r²SCAN gives In2Al2NAs3 in Amm2 a conventional cell volume of 348.2 Å³, a number of formula units Z of 2 and a volume per atom of 21.76 Å³.